DFT results

crystal & space group & functional & formation enthalpy [eV per atom] \\
\hline
Ge$_{3}$Si$_{7}$ & Cm & DFT (PBEsol) & 0.02 \\
Hf$_{4}$Al$_{11}$Si & Pmmm & r2SCAN meta-GGA & -0.41 \\
NaYbMnO$_{3}$ & Cmcm & r2SCAN+U & -2.35 \\
sodium bromite & P2$_1$/c & r2SCAN meta-GGA & -0.59 \\
GeF$_{3}$ & Fm$\bar{3}$m & r2SCAN meta-GGA & -2.40 \\
TlCdAlF6 & Imma & r2SCAN meta-GGA & -3.00 \\
LaCu$_{10}$In & Pmmm & r2SCAN meta-GGA & -0.05 \\
Sn$_{4}$GeTe$_{4}$Se & R3m & r2SCANh & -0.22 \\